Simulation summary

Rb3Ce2HoS6 (C2/m, no. 12) by r2SCAN+rVV10 (remark: 4f levels left out) => energy above hull 6 meV/atom, density 4.33 g/cm³, net moment without the 4f moments of Ho 2 μB per formula unit
CsBa2Ni2H11 (I4/mmm, no. 139) by r²SCAN => energy above hull 22 meV/atom, cohesive energy 2.85 eV/atom, density 4.00 g/cm³
CsHgGeSe3 (C2/m, no. 12) by r2SCAN+rVV10 => energy above hull 39 meV/atom, cohesive energy 2.93 eV/atom, density 5.56 g/cm³, formation energy with spin-orbit coupling -0.651 eV/atom
C12H28B10Si2 (C2/m, no. 12) by r2SCAN+rVV10 => energy above hull 144 meV/atom, cohesive energy 4.52 eV/atom, density 1.09 g/cm³
NaGeO(PO4) (C2/c, no. 15) by r²SCAN => energy above hull 0.0 meV/atom, cohesive energy 5.01 eV/atom, density 4.15 g/cm³
In3ICl2 (I4/mmm, no. 139) by r2SCAN+rVV10 => energy above hull 116 meV/atom, cohesive energy 2.73 eV/atom, density 4.31 g/cm³, formation energy with spin-orbit coupling -0.720 eV/atom
NaBi2Sb3O11 (Pn-3, no. 201) by r²SCAN => energy above hull 0.0 meV/atom, cohesive energy 4.22 eV/atom, density 7.55 g/cm³, formation energy with spin-orbit coupling -1.540 eV/atom
K2MgMnF6 (P4/mmm) by r2SCAN+U => energy above hull 6 meV/atom, density 3.30 g/cm³
Gd4Se3S4 (C2/m, no. 12) by r2SCAN+rVV10 => energy above hull 22 meV/atom, cohesive energy 5.52 eV/atom, density 5.76 g/cm³
Li2CdRuF8 (Cmmm, no. 65) by r²SCAN => energy above hull 51 meV/atom, cohesive energy 3.96 eV/atom, density 4.33 g/cm³
CsLi2ScI6 (R-3, no. 148) by r2SCAN+rVV10 => energy above hull 41 meV/atom, cohesive energy 3.16 eV/atom, density 3.78 g/cm³, formation energy with spin-orbit coupling -1.446 eV/atom
BiInS2 (R3m, no. 160) by r2SCAN+rVV10 => energy above hull 181 meV/atom, cohesive energy 3.24 eV/atom, density 6.02 g/cm³, formation energy with spin-orbit coupling -0.322 eV/atom
Sr8Bi5I (I-4, no. 82) by r2SCAN+rVV10 => energy above hull 0.0 meV/atom, cohesive energy 3.38 eV/atom, density 5.98 g/cm³, formation energy with spin-orbit coupling -1.229 eV/atom
Rb2Cu2Si8O19 (P21/m, no. 11) by r²SCAN => energy above hull 1 meV/atom, cohesive energy 5.90 eV/atom, density 2.90 g/cm³
YbCmSe3 (Cmcm, no. 63) by r2SCAN+rVV10 (remark: Two compounds that might be among its lowest competing phases, Yb11Cm4Se22 (structure by analogy, space group C2/m, with 37 atoms in its primitive cell) and Yb3CmSe6 (structure by analogy, space group P2_1/m, with 20 atoms in its primitive cell), went uncalculated, so the energy above the hull may be too low; One structure of this formula that might lie lower, YbCmSe3 (structure by analogy, space group P2_1/m, with 20 atoms in its primitive cell), went uncalculated, so the energy above the hull may be too low) => energy above hull 43 meV/atom
Ce8CoS17 (C2/m) by r²SCAN => energy above hull 45 meV/atom, cohesive energy 5.25 eV/atom, density 4.93 g/cm³
K4Y3BiO8 (R-3m, no. 166) by r²SCAN => energy above hull 23 meV/atom, cohesive energy 5.16 eV/atom, density 4.83 g/cm³, formation energy with spin-orbit coupling -2.583 eV/atom
Li2AgAsI6 (R3, no. 146) by r2SCAN+rVV10 => energy above hull 30 meV/atom, cohesive energy 2.47 eV/atom, density 5.08 g/cm³, formation energy with spin-orbit coupling -0.637 eV/atom
Lu3ScO6 (R-3, no. 148) by r²SCAN => energy above hull 0.0 meV/atom, cohesive energy 7.27 eV/atom, density 8.27 g/cm³
ThB12H12 (Cc) by r²SCAN => energy above hull 16 meV/atom, cohesive energy 4.54 eV/atom, density 2.52 g/cm³, formation energy with spin-orbit coupling -0.205 eV/atom
LiBiIn2Cl6 (P21/c, no. 14) by r2SCAN+rVV10 => energy above hull 96 meV/atom, cohesive energy 3.04 eV/atom, density 4.08 g/cm³, formation energy with spin-orbit coupling -1.260 eV/atom
Li5WBr8 (Cmmm, no. 65) by r2SCAN+U => energy above hull 0.0 meV/atom, density 4.29 g/cm³
KSr2PuCl8 (P2/m, no. 10) by r2SCAN+rVV10 => energy above hull 91 meV/atom, cohesive energy 4.20 eV/atom, density 3.25 g/cm³, formation energy with spin-orbit coupling -2.606 eV/atom
Dy2Co(SO4)2(TeO3)2 (P-1) by r2SCAN+U (remark: 4f levels left out) => energy above hull 0.0 meV/atom, density 5.40 g/cm³, net moment without 4f moments 3 μB per formula unit, formation energy with spin-orbit coupling -2.145 eV/atom
Na2FeGeS4 (I-4) by r²SCAN => energy above hull 17 meV/atom, cohesive energy 3.69 eV/atom, density 2.73 g/cm³
PuO(OH) (P21/m, no. 11) by r²SCAN => energy above hull 123 meV/atom, cohesive energy 5.38 eV/atom, density 9.24 g/cm³, formation energy with spin-orbit coupling -2.543 eV/atom
Ba5Cr5O14 (C2/m, no. 12) by r2SCAN+U => energy above hull 0.0 meV/atom, density 5.71 g/cm³
CaCu2F6 (I4/mmm, no. 139) by r²SCAN => energy above hull 82 meV/atom, cohesive energy 4.25 eV/atom, density 4.24 g/cm³
Cs2Ti(IO3)6 (R-3) by r²SCAN => energy above hull 0.0 meV/atom, cohesive energy 3.30 eV/atom, density 4.88 g/cm³, formation energy with spin-orbit coupling -0.888 eV/atom
CoFeSb4O12 (Cmmm, no. 65) by r2SCAN+U => energy above hull 0.0 meV/atom, density 6.43 g/cm³, formation energy with spin-orbit coupling -1.648 eV/atom
LaNiO2(O2) (P-1) by r2SCAN+U => energy above hull 169 meV/atom, density 5.62 g/cm³
SrLaCuTe3 (P21/m, no. 11) by r2SCAN+rVV10 => energy above hull 62 meV/atom, cohesive energy 4.41 eV/atom, density 5.67 g/cm³, formation energy with spin-orbit coupling -1.432 eV/atom